According to r²SCAN + spin-orbit coupling, electrons in AsTeSe (space group C2/m) (remark: The undoped crystal's own electrons and holes change the coefficient by 10 μV/K or more up to 10¹⁸ per cm³ at 300 K, up to 10¹⁹ at 600 K and up to 10²⁰ at 900 K, and the second set's often at heavier doping and lower temperature too. Those values, of which some even have their sign reversed, hang on the gap, and on giving electrons and holes the same relaxation time. r2SCAN usually makes a gap too narrow. HSE06 gives these bands a gap of 0.43 eV) has a highest power factor over relaxation time (with a coefficient of at least 100 microvolt per K, 300 K) of 15 ×10¹⁰ W/(m K² s).
At the r2SCAN level, Ba2HfSnO6 (space group Fm-3m) shows a static permittivity of 22.5.
At the r2SCAN level, ZnRh2Mg2 (space group No. 127) shows an elastic constant (C11) of 179 GPa, an elastic constant (C12) of 114 GPa, an elastic constant (C13) of 83.1 GPa, an elastic constant (C33) of 113 GPa, an elastic constant (C44) of 51.7 GPa and an elastic constant (C66) of 63.6 GPa.
According to r²SCAN+rVV10 with HSE06 band edges, a Sr2TiO4(001)/Ba2ZrO4(001) heterostructure has a valence offset (film less substrate) of 0.108 eV and a conduction offset (film less substrate) of -0.967 eV.
According to HSE06 + spin-orbit coupling, hole carriers in red lead (Pb3O4) (space group No. 55) has a Seebeck coefficient at 900 K (doping 1e+18 per cm³) of 564 μV/K, a Seebeck coefficient at 900 K (doping 1e+19 per cm³) of 367 μV/K, a Seebeck coefficient at 900 K (doping 1e+20 per cm³) of 185 μV/K and a Seebeck coefficient at 900 K (doping 1e+21 per cm³) of 85 μV/K.
According to HSE06, Hg2TeSe (space group P-4m2) has a volume of 32.5 Å³ per atom.
According to r²SCAN+rVV10, InNaCl3 (space group No. 146) has a nearest neighbours (In–Cl) of 2.52 Å and a nearest neighbours (Na–Cl) of 2.73 Å.
At the r2SCAN level, ZrPt2In (space group Fm-3m) shows a volume of 18.1 Å³ per atom.
According to r2SCAN, the (001) facet of Sn3Pd (space group No. 64) (terminated by Sn (out of 3 Sn) over 2 Pd) has a work function of 4.43 eV.
At the r2SCAN level, InNi6W (space group No. 123) shows a volume of 12.1 Å³ per atom.
According to r²SCAN+U, MnLi5OF5 (space group No. 187) has an energy of formation of -2.92 eV per atom.
According to linear response in r²SCAN, Au3PdSb4 (space group No. 164) has an electron-phonon coupling λ of 0.60.
According to r²SCAN+rVV10, CuInO2(01-12) with a K(110) overlayer has a shortest distance across of 2.54 Å and an interface dipole of -1.68 eV.
At the r2SCAN level, TaIrCuAl (space group F-43m) shows an electron density of states mass of 0.76 m_e, an effective density of conduction states at 300 K of 1.7e+19 per cm³, a distance to the next conduction band of 0.15 eV, a hole mass of 1.0 m_e, a hole density of states mass of 5.4 m_e and an effective density of valence states at 300 K of 3.2e+20 per cm³.
At the HSE06+D3(BJ) level, CaBi2S4 (space group R-3m) shows an energy of formation of -1.04 eV per atom.
At the PBEsol level, the (101) facet of Cr8Mo (space group No. 139) (film thickness 8.1 Å) shows a calculated band gap of 0.00 eV.